Calculations on hexagonal BiCsTe$_2$ in #194 with r2SCAN+rVV10 yield a conventional cell volume of 322.4 Å³, a number of atoms in the cell of 8 and a volume per atom of 40.30 Å³.
Calculations on hexagonal AlRh$_3$ in #187 with PBEsol yield a conventional cell volume (4 atoms) of 54.33 Å³.
With PET-OMAD-S (machine-learned potential), we obtain for orthorhombic PbBaPI in #25 a conventional cell volume (4 atoms) of 185.2 Å³.
With EAM (force field), we obtain for monoclinic W$_7$Ta in #12 a conventional cell volume (Z = 2) of 257.1 Å³.
Calculations on tetragonal SnAs$_2$S$_2$Te$_2$ in #119 with PBE yield a conventional cell volume (14 atoms) of 360.0 Å³.
With r2SCAN, we obtain for hexagonal Ga$_2$SrBaGe$_2$ in #194 a conventional cell volume of 315.8 Å³, a number of atoms in the cell of 12 and a volume per atom of 26.32 Å³.
Calculations on Zn2MnF6 in R3 with r2SCAN+U yield a conventional cell volume (hexagonal axes) of 348.8 Å³ and a number of formula units Z of 3.
With PBE, we obtain for cubic FeBiO$_3$ a conventional cell volume (5 atoms) of 57.42 Å³.
With vdW-DF2, we obtain for Cd4S3Te in R3m a conventional cell volume (hexagonal axes, 24 atoms) of 735.5 Å³.
With r2SCAN+rVV10, we obtain for hexagonal NbCsCl$_6$ in #186 a conventional cell volume (Z = 2) of 517.8 Å³.
Calculations on cubic Sn$_4$Pt$_3$IrMn$_4$ in #215 with PBEsol yield a conventional cell volume of 227.8 Å³ and a number of formula units Z of 1.
Calculations on cubic NbAlSrBaO$_6$ in #216 with PBEsol yield a conventional cell volume of 484.6 Å³ and a number of formula units Z of 4.